HSE06 gives TiNi5 [C2/m] a DOS within ~0.2 eV of E_F of 0.499 states/eV per atom. r²SCAN with the coupling to phonons gives Nd2Zn2Ga3 [Cmcm] a γ (r2SCAN) of 7.47 mJ/(mol K²). r²SCAN predicts that In3AlS6 [I41/amd] has a formation energy from the elements of -0.87 eV/atom. r²SCAN shifted to the HSE06 gap gives Li2Ba6Pb3(P4O13)2(P2O7)2 [P-1] a static refractive index n(0) of 1.70, a high-frequency relative permittivity of 2.90, a real refractive index (589 nm) of 1.72, a Δn(λ → ∞) of 0.012, a double refraction for 589 nm light of 0.013 and a V_d of 54. evGW0 from r²SCAN predicts that YAlTe3 [Ama2] has a smallest direct gap from eigenvalue self-consistent GW0 of 2.45 eV. r²SCAN+U shifted to the HSE06 gap predicts that NbVF6 [P-1] has a computed onset energy in excess of the band gap E_g of 0.06 eV, a direct absorption edge (α = 10 μm⁻¹) of 1.96 eV, a 589 nm absorption coefficient due to k-conserving transitions of 3.4 per μm and a photovoltaic efficiency limit of a 0.5 μm film from direct optical transitions of 20.3 %. r²SCAN gives Ba4GaSbO8 [Cmmm] a ∂E_g/∂p of 49.1 meV/GPa, a computed volume deformation potential of the band gap a_V of -4.84 eV, a computed volume deformation potential of the minimum direct band gap of -4.84 eV and an incompressibility K of 98.7 GPa. r²SCAN gives Y4ScS5 [I4/mmm] a bulk modulus K of 100 GPa. HSE06 gives RbLuSiS4 [Pnma] a computed E_g of 3.66 eV. r²SCAN predicts that Zr3TaSi2 [Fmm2] has a volume per atom of 18.4 Å³ per atom. r²SCAN+rVV10 predicts that the HfTe2–single-layer WSe2 interface has an unrelaxed work of adhesion of 0.265 J/m^2, a vertical separation d_z at the interface of 3.61 Å, a work function Φ of the contact of 4.88 eV and a shift of the vacuum level caused by the 2D overlayer of -0.0545 eV. PBEsol gives Sr2BaAl [P4mm] (on the lattice of Sr2CaAl) a mean nearest-neighbour distance of 3.463 Å and a ⟨d_NN⟩ (Ba site, 13-fold coordination) of 3.828 Å.